DFT results

| compound | space group | system | theory | CBM depth below vacuum [eV] |
|---|---|---|---|---|
| (110) Ti3O3N2 surface | Cmcm | outermost layer 2 N, subsurface O, from the bulk band edges | HSE | 4.0 |
| (001) CrBaF4 surface | I4/mcm | outermost layer a half-occupied layer of Cr, subsurface 2 F, from the bulk band edges | HSE | 2.2 |
| Sr2Ta2O7 | Cmcm | (110) surface, ending in half a plane of O over Ta, 2 O, Ta, 2 O and Sr, from the bulk band edges | r²SCAN | 2.6 |
| (101) Cd2RaP2 surface | I4/mmm | 12.2 Å thin film | mTASK | 2.3 |